Computed values

r²SCAN gives RbSeF₅ (Pnma) an rms displacement u_rms of F along [100] at T = 298 K of 0.200 Å, a √⟨u_b²⟩ of F at 298 K of 0.190 Å and an rms displacement of F along c at 298 K of 0.184 Å.

r²SCAN gives beta-Nb₂CuO₆ an rms displacement u_rms of O along [100] at T = 298 K of 0.079 Å, a √⟨u_b²⟩ of O at 298 K of 0.077 Å and an rms displacement of O along c at 298 K of 0.082 Å.

r²SCAN gives GaLi₃SiO₅ (Pna2₁) an rms displacement u_rms of Si along [100] at T = 298 K of 0.068 Å, a √⟨u_b²⟩ of Si at 298 K of 0.068 Å, an rms displacement of Si along c at 298 K of 0.064 Å, an rms displacement u_rms of O along [100] at T = 298 K of 0.082 Å, a √⟨u_b²⟩ of O at 298 K of 0.082 Å and an rms displacement of O along c at 298 K of 0.082 Å.

r²SCAN gives CrGaBiO₆ (P4₂nm) an rms displacement of Bi along c at 298 K of 0.052 Å, a u_rms of Bi perpendicular to c at 298 K of 0.062 Å, an rms displacement of Ga along c at 298 K of 0.057 Å, a u_rms of Ga perpendicular to c at 298 K of 0.068 Å, an rms displacement of Cr along c at 298 K of 0.053 Å and a u_rms of Cr perpendicular to c at 298 K of 0.061 Å.

r²SCAN gives CdMgGe₂P₄ (I4̄) an rms displacement of Mg along c at 298 K of 0.115 Å, a u_rms of Mg perpendicular to c at 298 K of 0.104 Å, an rms displacement of Cd along c at 298 K of 0.117 Å, a u_rms of Cd perpendicular to c at 298 K of 0.108 Å, an rms displacement of Ge along c at 298 K of 0.084 Å and a u_rms of Ge perpendicular to c at 298 K of 0.087 Å.

r²SCAN gives PdGdP (P6₃/mmc) an rms displacement of Gd along c at 298 K of 0.077 Å, a u_rms of Gd perpendicular to c at 298 K of 0.085 Å, an rms displacement of Pd along c at 298 K of 0.099 Å, a u_rms of Pd perpendicular to c at 298 K of 0.079 Å, an rms displacement of P along c at 298 K of 0.116 Å and a u_rms of P perpendicular to c at 298 K of 0.075 Å.

r²SCAN+rVV10 gives ThNI (P4/nmm) an rms displacement of Th along c at 298 K of 0.091 Å, a u_rms of Th perpendicular to c at 298 K of 0.065 Å, an rms displacement of N along c at 298 K of 0.104 Å, a u_rms of N perpendicular to c at 298 K of 0.071 Å, an rms displacement of I along c at 298 K of 0.108 Å and a u_rms of I perpendicular to c at 298 K of 0.112 Å.

r²SCAN gives MgCuLaSe₃ (P2₁/m) an rms displacement u_rms of Mg along [100] at T = 298 K of 0.111 Å, a √⟨u_b²⟩ of Mg at 298 K of 0.114 Å, an rms displacement of Mg along c at 298 K of 0.113 Å, an rms displacement u_rms of Se along [100] at T = 298 K of 0.099 Å, a √⟨u_b²⟩ of Se at 298 K of 0.090 Å and an rms displacement of Se along c at 298 K of 0.094 Å.

r²SCAN+rVV10 predicts that In₅AgTe₈ (P4̄2m) has an rms displacement of Ag along c at 298 K of 0.184 Å, a u_rms of Ag perpendicular to c at 298 K of 0.180 Å, an rms displacement of In along c at 298 K of 0.136 Å, a u_rms of In perpendicular to c at 298 K of 0.132 Å, an rms displacement of Te along c at 298 K of 0.127 Å and a u_rms of Te perpendicular to c at 298 K of 0.133 Å.

r²SCAN predicts that AlTi₂N (R3m) has an rms displacement of Ti along c at 298 K of 0.055 Å, a u_rms of Ti perpendicular to c at 298 K of 0.054 Å, an rms displacement of Al along c at 298 K of 0.062 Å, a u_rms of Al perpendicular to c at 298 K of 0.086 Å, an rms displacement of N along c at 298 K of 0.065 Å and a u_rms of N perpendicular to c at 298 K of 0.057 Å.

r²SCAN predicts that Al3BC3 (P63cm) has an rms displacement of Al along c at 298 K of 0.070 Å, a u_rms of Al perpendicular to c at 298 K of 0.064 Å, an rms displacement of B along c at 298 K of 0.066 Å, a u_rms of B perpendicular to c at 298 K of 0.073 Å, an rms displacement of C along c at 298 K of 0.064 Å and a u_rms of C perpendicular to c at 298 K of 0.068 Å.

r²SCAN+U gives Ca3CoRhO6 (P-1) an rms displacement u_rms of Rh along [100] at T = 298 K of 0.058 Å, a √⟨u_b²⟩ of Rh at 298 K of 0.059 Å, an rms displacement of Rh along c at 298 K of 0.058 Å, an rms displacement u_rms of O along [100] at T = 298 K of 0.087 Å, a √⟨u_b²⟩ of O at 298 K of 0.092 Å and an rms displacement of O along c at 298 K of 0.092 Å.

r²SCAN+rVV10 predicts that GaCuTeSe (I2₁2₁2₁) has an rms displacement u_rms of Cu along [100] at T = 298 K of 0.131 Å, a √⟨u_b²⟩ of Cu at 298 K of 0.127 Å, an rms displacement of Cu along c at 298 K of 0.125 Å, an rms displacement u_rms of Ga along [100] at T = 298 K of 0.105 Å, a √⟨u_b²⟩ of Ga at 298 K of 0.107 Å and an rms displacement of Ga along c at 298 K of 0.102 Å.

r²SCAN+rVV10 predicts that MgBa₂Se₃ (Pnma) has an rms displacement u_rms of Se along [100] at T = 298 K of 0.105 Å, a √⟨u_b²⟩ of Se at 298 K of 0.102 Å and an rms displacement of Se along c at 298 K of 0.106 Å.

r²SCAN predicts that ZnSrAs₂O₇ (P2₁/c) has an rms displacement u_rms of As along [100] at T = 298 K of 0.074 Å, a √⟨u_b²⟩ of As at 298 K of 0.079 Å, an rms displacement of As along c at 298 K of 0.077 Å, an rms displacement u_rms of O along [100] at T = 298 K of 0.101 Å, a √⟨u_b²⟩ of O at 298 K of 0.102 Å and an rms displacement of O along c at 298 K of 0.100 Å.

r²SCAN predicts that Y₃ONSe₂ (C2/m) has an rms displacement u_rms of N along [100] at T = 298 K of 0.075 Å, a √⟨u_b²⟩ of N at 298 K of 0.076 Å, an rms displacement of N along c at 298 K of 0.084 Å, an rms displacement u_rms of Se along [100] at T = 298 K of 0.106 Å, a √⟨u_b²⟩ of Se at 298 K of 0.078 Å and an rms displacement of Se along c at 298 K of 0.088 Å.

r²SCAN+rVV10 predicts that C6H6CuN2O4 (C2/c) has an rms displacement u_rms of O along [100] at T = 298 K of 0.162 Å, a √⟨u_b²⟩ of O at 298 K of 0.142 Å, an rms displacement of O along c at 298 K of 0.126 Å, an rms displacement u_rms of N along [100] at T = 298 K of 0.106 Å, a √⟨u_b²⟩ of N at 298 K of 0.111 Å and an rms displacement of N along c at 298 K of 0.153 Å.

r²SCAN predicts that Pt₂Y₅O₁₂ (C2/m) has an rms displacement u_rms of O along [100] at T = 298 K of 0.076 Å, a √⟨u_b²⟩ of O at 298 K of 0.072 Å and an rms displacement of O along c at 298 K of 0.077 Å.

r²SCAN predicts that Ba₂P₂TeO₉ (P1̄) has an rms displacement u_rms of Te along [100] at T = 298 K of 0.080 Å, a √⟨u_b²⟩ of Te at 298 K of 0.084 Å, an rms displacement of Te along c at 298 K of 0.084 Å, an rms displacement u_rms of O along [100] at T = 298 K of 0.111 Å, a √⟨u_b²⟩ of O at 298 K of 0.111 Å and an rms displacement of O along c at 298 K of 0.114 Å.

r²SCAN+rVV10 gives CuLa₂CsTeS₃ (Cmcm) an rms displacement u_rms of Cs along [100] at T = 298 K of 0.142 Å, a √⟨u_b²⟩ of Cs at 298 K of 0.130 Å, an rms displacement of Cs along c at 298 K of 0.125 Å, an rms displacement u_rms of La along [100] at T = 298 K of 0.083 Å, a √⟨u_b²⟩ of La at 298 K of 0.094 Å and an rms displacement of La along c at 298 K of 0.092 Å.

r²SCAN+U predicts that Mn₄La₂Ba₂O₁₁ (Cmmm) has an rms displacement u_rms of Mn along [100] at T = 298 K of 0.064 Å, a √⟨u_b²⟩ of Mn at 298 K of 0.059 Å, an rms displacement of Mn along c at 298 K of 0.056 Å, an rms displacement u_rms of O along [100] at T = 298 K of 0.087 Å, a √⟨u_b²⟩ of O at 298 K of 0.090 Å and an rms displacement of O along c at 298 K of 0.081 Å.

r²SCAN gives Na3AgS2 (Ibam) an rms displacement u_rms of S along [100] at T = 298 K of 0.115 Å, a √⟨u_b²⟩ of S at 298 K of 0.118 Å and an rms displacement of S along c at 298 K of 0.131 Å.

r²SCAN predicts that Ag₂GeS₃ (Cmc2₁) has an rms displacement u_rms of S along [100] at T = 298 K of 0.146 Å, a √⟨u_b²⟩ of S at 298 K of 0.139 Å and an rms displacement of S along c at 298 K of 0.144 Å.

r²SCAN predicts that Al₄CoLa (Pmma) has an rms displacement u_rms of Al along [100] at T = 298 K of 0.078 Å, a √⟨u_b²⟩ of Al at 298 K of 0.079 Å and an rms displacement of Al along c at 298 K of 0.084 Å.